| Formula | Space group | Theory | Result |
|---|---|---|---|
| Li₂ScYSe₄ | P2/m | PET-MAD-S 1.6 (machine-learned potential) | unit cell volume 174.8 Å³; number of formula units Z 1 |
| MgSnF₆ | R-3 | r2SCAN+rVV10 | conventional cell volume (hexagonal axes) 304.3 Å³; number of atoms in the cell 24; volume per atom 12.68 Å³ |